Q: What does DFT (r2SCAN) give for LiCuSb [F-43m]?
A: The unit-cell volume is 217.0 Å³ and the number of atoms in the cell is 12.

Q: What does DFT (r2SCAN) give for chalcopyrite CuBS2?
A: The unit-cell volume is 225.0 Å³ and the number of atoms in the cell is 16.

Q: What does DFT (r2SCAN) give for CaCuAl6 [P4/mmm]?
A: The unit-cell volume (8 atoms) is 149.8 Å³ and the volume per atom is 18.73 Å³.

Task: estimate the GFN1-xTB (tight binding) result for SnSi3 [R-3m].
Answer: unit-cell volume (hexagonal axes) 579.0 Å³ and number of formula units Z 6

Q: What does r2SCAN+rVV10 give for Cr2WSe5 [P312]?
A: The unit-cell volume (Z = 4) is 679.4 Å³ and the volume per atom is 21.23 Å³.

Q: What does r2SCAN+rVV10 give for NaFeCl14 [P1]?
A: The unit-cell volume (Z = 1) is 411.8 Å³ and the volume per atom is 25.74 Å³.

Task: estimate the DFT (PBE) result for shandite-type Ni3Sn2S2 [R-3m].
Answer: unit-cell volume (hexagonal axes) 353.2 Å³, number of atoms in the cell 21 and volume per atom 16.82 Å³

Q: What does r2SCAN+U give for KGa2VO6 [I41/a]?
A: The unit-cell volume is 2669 Å³ and the number of formula units Z is 16.